{"compound": "Ba2LuAuO6", "space_group": "Fm-3m", "method": "r2SCAN", "average volume of barium atoms by Bader partitioning [Å^3]": 22.1, "average volume of lutetium atoms by Bader partitioning [Å^3]": 11.1, "average volume of gold atoms by Bader partitioning [Å^3]": 11.6, "average volume of oxygen atoms by Bader partitioning [Å^3]": 12.8}
{"compound": "ThCrB4", "space_group": "Pbam", "method": "r2SCAN", "magnetic moment [μB/atom]": 0.00}
{"compound": "Ti6RhAs2", "space_group": "P-62m", "method": "r2SCAN", "bulk resistivity times mean free path along the axis where the product is largest [×10⁻¹⁶ Ω m²]": 29.7}
{"compound": "FePtSnO6", "space_group": "P42nm", "method": "r2SCAN+U", "DOS at the Fermi level (SOC included) [per eV per atom]": 0.24}
{"compound": "Cu2AsBr5", "space_group": "P1", "method": "r2SCAN+rVV10 shifted to the HSE06 gap", "calculated onset–gap separation (E_onset − E_gap) [eV]": 0.24, "photon energy hν at the 10 per micron onset of direct absorption [eV]": 2.05, "ideal solar cell efficiency for a 0.5 μm thick absorber with direct absorption only [%]": 19.3}
{"compound": "Ba2CaAl2P4", "space_group": "C2/m", "system": "Al vacancy", "method": "HSE06", "remark": "further charges may be stable", "(+1/−1) thermodynamic transition level above the valence band edge [eV]": 0.32, "(+1/−1) thermodynamic transition level below the conduction band edge [eV]": 0.69}
{"compound": "SrZnOTe", "space_group": "P63mc", "method": "Slack's formula on r2SCAN's elastic constants", "lattice thermal conductivity at 300 K from the Slack model [W/mK]": 3.8}
{"compound": "Rb2Mg3SnAs4", "space_group": "Cm", "method": "HSE06", "calculated electronic band gap [eV]": 0.31}
{"compound": "Au3Ag2", "space_group": "C2/m", "system": "P = 2 GPa", "method": "WC", "cell volume per atom [Å3/atom]": 17.0}
{"compound": "RhPSe", "space_group": "P21/c", "method": "r2SCAN", "single-crystal elastic constant C46 [GPa]": -20.7}
{"compound": "Na2PbUF8", "space_group": "Pmmm", "method": "r2SCAN+U", "hole effective mass along b [m0]": 24}
{"compound": "GdCuPb", "space_group": "P63mc", "method": "r2SCAN", "principal EFG component Vzz at the Gd site [×10²¹ V/m²]": -2.65, "η of the EFG at Gd": 0.00, "magnitude of CQ(Gd) [MHz]": 81.4, "highest ν_NQR(Gd) [MHz]": 40.7, "principal EFG component Vzz at the Cu site [×10²¹ V/m²]": 0.21, "η of the EFG at Cu": 0.39}
{"compound": "Ga4B2PSb5", "space_group": "P3m1", "method": "MACE-MPA-0 (machine-learned potential)", "lowest ω_opt(Γ) (< 0 if imaginary) [cm^-1]": 30.66}
{"compound": "Sr2RhCu3", "space_group": "Fmmm", "method": "r2SCAN", "wavelength at the reflectance minimum [nm]": 520, "reflectance at the dip [%]": 46}
{"compound": "Re(0001) on CoSi2(111) (fluorite structure)", "method": "r2SCAN+rVV10", "remark": "this method failed its lab check", "interface separation energy [J/m2]": 4.23, "W_adh (upper limit 2 × metal surface energy) [J/m2]": 4.23, "contact angle (CA) [degrees]": 71}
{"compound": "Ti6C2O3N", "space_group": "C2/m", "method": "r2SCAN", "interband ε2 at 0.5 eV": 28, "interband ε2 at 0.75 eV": 9.7, "interband ε2 at 1 eV": 5.5, "interband ε2 at 1.25 eV": 11, "interband ε2 at 1.5 eV": 13, "interband ε2 at 2 eV": 14}
{"compound": "Ca2OsH6", "space_group": "Fm-3m", "system": "T/K = 300", "method": "r2SCAN", "cubic anharmonic force as a percentage of the harmonic force at classical thermal displacements": 18, "coherence contribution to lattice thermal conductivity in percent": 2}
{"compound": "Ti2CN", "space_group": "P4/mmm", "system": "neutral nitrogen vacancy defect, N-rich", "method": "r2SCAN", "formation energy of the unrelaxed defect [eV]": 3.69, "ΔM_tot [Bohr magnetons]": 0.0}
{"compound": "Mg2AgGe2", "space_group": "P4/mbm", "method": "r2SCAN", "principal EFG component Vzz at the Ge site [×10²¹ V/m²]": -2.43, "η of the EFG at Ge": 0.11, "magnitude of CQ(Ge) [MHz]": 11.5, "highest ν_NQR(Ge) [MHz]": 1.91}
{"compound": "Zn5Se4Te", "space_group": "I-4m2", "system": "-1% biaxial strain in the (100) plane", "method": "PET-OMAD-S+D3(BJ) (machine-learned potential)", "lowest ω_opt(Γ) (< 0 if imaginary) [cm^-1]": 41.46}
{"compound": "Sr2Ti3O8", "space_group": "C2/m", "system": "substitutional nitrogen impurity at the oxygen site, 4i Wyckoff site with reduced coordinates (0.09, 0, 0.4)", "method": "r2SCAN with HSE06 band edges", "ZPL energy for electron capture by the 0 charge state [eV]": 3.02, "lattice relaxation energy for electron capture by the 0 charge state [eV]": 1.30, "⟨ħω⟩ (e⁻ capture, initial q = 0) [meV]": 63, "lower bound to the Huang-Rhys S factor for electron capture at a centre in charge state 0": 20.5, "configuration-coordinate crossing-point barrier for electron capture by the 0 charge state [eV]": 0.58, "vertical emission energy for radiative electron capture by the 0 state [eV]": 1.73}
{"compound": "Ag2SiTe3", "space_group": "Cmc21", "method": "r2SCAN + spin-orbit coupling", "remark": "The undoped crystal's own electrons and holes change the coefficient by 10 μV/K or more up to 10¹⁹ per cm³ at 900 K, and the second set's often at heavier doping and lower temperature too. Those values hang on the gap, and on giving electrons and holes the same relaxation time. r2SCAN usually makes a gap too narrow. HSE06 gives these bands a gap of 1.12 eV", "undoped Seebeck coefficient at 600 K in the density-of-states scattering model [μV/K]": -341, "undoped Seebeck coefficient at 900 K in the density-of-states scattering model [μV/K]": -130}
{"compound": "barium aluminosilicate", "space_group": "P-3", "method": "HSE06", "calculated Eg (direct) [eV]": 6.92}
{"compound": "terbium phosphate", "space_group": "I41/amd", "system": "substitutional calcium impurity at the terbium site", "method": "r2SCAN with HSE06 band edges", "remark": "further charges may be stable", "ZPL energy for electron capture by the 0 charge state [eV]": 6.67, "lattice relaxation energy for electron capture by the 0 charge state [eV]": 1.29, "⟨ħω⟩ (e⁻ capture, initial q = 0) [meV]": 76, "lower bound to the Huang-Rhys S factor for electron capture at a centre in charge state 0": 16.9, "configuration-coordinate crossing-point barrier for electron capture by the 0 charge state [eV]": 5.58, "vertical emission energy for radiative electron capture by the 0 state [eV]": 5.37}